With PBE0, we obtain for the Ga(Ge)–Si(Ge) center in rutile GeO2 [P4_2/mnm] a (0/+1) charge transition level above the VBM of 0.41 eV and a (-1/0) charge transition level above the VBM of 0.73 eV.
Calculations on half-Heusler NiDySb with r²SCAN yield an elastic modulus c11 of 211 GPa, an elastic modulus c12 of 45.8 GPa and an elastic modulus c44 of 53.1 GPa.
Calculations on ZnCu2GeS2Te2 [C2] (+2.4% biaxial strain in the (001) plane, other dimensions held) with HSEsol+SOC yield a calculated E_g of 0.80 eV.
With r²SCAN, we obtain for Ni2Ti5Ge [I4/mcm] an optical dielectric constant (real part, 633 nm) of 2.3 and an optical dielectric constant (imaginary part, 633 nm) of 19.
Calculations on ordered Sn1.5Si1.5Pb [P3m1] (+0.5% biaxial strain in the (10-10) plane) with r²SCAN (remark: doubtful: differences from other cells or methods may come from unequal k-meshes, smearings or other settings) yield a lowest Γ-point phonon frequency excluding acoustic modes (imaginary reported as negative) of 31.57 1/cm.
Calculations on TlScS2O8 [P-3m1] with r²SCAN yield a first-order pressure coefficient of the electronic gap of 18.0 meV/GPa, a calculated band gap volume deformation potential of -0.51 eV, a calculated rate of change of the minimum vertical gap with the natural logarithm of volume of -0.67 eV and a K of 28.3 GPa.
With r²SCAN, we obtain for NiTmSi2 [Cmcm] a plasma energy ħω_p of 4.76 eV, a Fermi-surface rms average of v_F of 6.53 ×10⁵ m/s, a product of resistivity and mean free path of 15.1 ×10⁻¹⁶ Ω m², a lowest plasma frequency ω_p of 3.87 eV, a largest principal plasma frequency of 5.17 eV and a product of bulk resistivity and mean free path (ρ_0λ) along the optimal axis of 13.1 ×10⁻¹⁶ Ω m².
With r²SCAN, we obtain for IrNb3 [Pm-3n] a total DOS at the Fermi energy calculated with SOC of 0.55 per eV per atom and a cohesive energy per atom with spin-orbit coupling (SOC) of 6.86 eV/atom.
With r²SCAN+rVV10 with HSE06 band edges, we obtain for a TaNi2(001) (I4/mmm) contact on Mg3Nb6O11(01-12) (P-3m1) (remark: this method failed a lab check: a barrier's change between two metals on one substrate) an electron barrier height of 0.544 eV and a hole barrier height of 0.638 eV.
With PBEsol+D3(BJ), we obtain for an isolated sheet of TeSe2 [R-3m] (5 layers) a surface electron affinity (EA) of 5.42 eV.
With r²SCAN+rVV10, we obtain for Bi3Y [Pmm2] an average Bader volume of Y of 18.5 Å3 and an average Bader volume of Bi of 37.6 Å3.
Calculations on La3Cr2CmV2O12 [Pmm2] with r²SCAN+U yield a calculated E_g (direct) of 1.08 eV and a calculated E_g (with SOC) of 1.05 eV.